Calculated properties

orthorhombic ordered HfSn<sub>0.5</sub>Ge<sub>0.5</sub>O<sub>4</sub> [Cmmm, no. 65]; DFT (r2SCAN); conventional cell volume (24 atoms): 277.8 Å³
cubic PdGa [P2<sub>1</sub>3, no. 198]; DFT (PBEsol); unit-cell volume: 116.2 Å³; number of formula units Z: 4
monoclinic ordered Lu<sub>2</sub>P<sub>0.5</sub>As<sub>0.5</sub>Bi [P2/m, no. 10]; r2SCAN+SOC; cell volume V (8 atoms): 202.7 Å³
trigonal NbWCN [P3m1, no. 156]; DFT (r2SCAN); unit cell volume: 43.24 Å³; number of atoms in the cell: 4
calcite-type FeBO<sub>3</sub>; DFT (PBE); unit cell volume (hexagonal axes, Z = 6): 275.4 Å³; volume per atom: 9.180 Å³
RaSrBi [I4/mmm]; r2SCAN+rVV10; unit-cell volume (Z = 4): 529.3 Å³
rhombohedral Hf<sub>9</sub>Pb<sub>4</sub>C<sub>6</sub> [R-3m, no. 166]; r2SCAN+rVV10; volume of the unit cell (hexagonal axes): 957.0 Å³; number of formula units Z: 3; volume per atom: 16.79 Å³
monoclinic YZrAsS<sub>5</sub> [P2<sub>1</sub>, no. 4]; r2SCAN+rVV10; unit cell volume (64 atoms): 1302 Å³
hexagonal ordered Ga<sub>0.5</sub>Al<sub>0.5</sub>Se [P-6m2, no. 187]; HSE06+D3; conventional cell volume: 201.5 Å³; number of atoms in the cell: 8
tetragonal IrSe<sub>2</sub> [P4<sub>2</sub>/mnm, no. 136]; DFT (LDA); cell volume V (6 atoms): 121.2 Å³
AgAu2In [P4/mmm]; PET-OMAD-S (machine-learned potential) (remark: doubtful: it relaxed to a cell whose proportions differ from the given one's by over 8%); volume of the unit cell (Z = 1): 71.50 Å³
rock salt YN; DFT (r2SCAN); unit cell volume (8 atoms): 117.4 Å³
tetragonal CaZnCu [P4/nmm, no. 129]; MACE-MPA-0 (machine-learned potential); conventional cell volume (6 atoms): 126.6 Å³
In3SnPb2Sb3 [R3]; hybrid DFT (HSE06); unit cell volume (hexagonal axes, 27 atoms): 821.5 Å³; volume per atom: 30.43 Å³
rhombohedral Sc<sub>4</sub>Ir<sub>2</sub>PdGa [R-3m, no. 166]; DFT (r2SCAN); volume of the unit cell (hexagonal axes, 24 atoms): 417.4 Å³
B2 InTe; DFT (PBEsol); conventional cell volume (Z = 1): 54.28 Å³
CSi4 [R3m]; DFT (PBEsol); conventional cell volume (hexagonal axes): 470.0 Å³; number of formula units Z: 6; volume per atom: 15.67 Å³
Bi2ZnTiO6 [I4mm]; DFT (r2SCAN); unit cell volume: 266.2 Å³; number of formula units Z: 2
cubic Ga<sub>4</sub>Sb<sub>3</sub>N [P-43m, no. 215]; DFT (PBEsol); unit-cell volume (Z = 1): 186.4 Å³; volume per atom: 23.30 Å³
tetragonal AgAlS<sub>2</sub> [P4<sub>2</sub>/m, no. 84]; MACE-MPA-0 (machine-learned potential); unit cell volume: 241.7 Å³; number of formula units Z: 2
Sn3C2Si [Cm]; PET-OMat-S (machine-learned potential); unit-cell volume: 241.7 Å³; number of formula units Z: 2; volume per atom: 20.14 Å³
orthorhombic LaGe [Cmcm, no. 63]; DFT (r2SCAN); unit cell volume (Z = 4): 216.3 Å³
rhombohedral Rb<sub>2</sub>I<sub>2</sub>BrCl<sub>3</sub> [R3m, no. 160]; SG4; volume of the unit cell (hexagonal axes): 835.6 Å³; number of formula units Z: 3
monoclinic Ta<sub>2</sub>Te<sub>2</sub>Se [C2/m, no. 12]; r2SCAN+rVV10; volume of the conventional unit cell: 497.6 Å³; number of formula units Z: 4